Computed values

| Formula | Space group | Functional | Néel temperature T$_{N}$ [K] | Mean-field ordering temperature [K] | Curie–Weiss θ [K] | Magnon bandwidth [meV] | Largest spin-wave velocity [km s⁻¹] | Minimum magnon velocity v$_{min}$ [km s⁻¹] |
|---|---|---|---|---|---|---|---|---|
| Ca2FeMoO6 | C2/m | r²SCAN+U | 16 | 25 | -69 | 6.1 | 4.2 | 1.8 |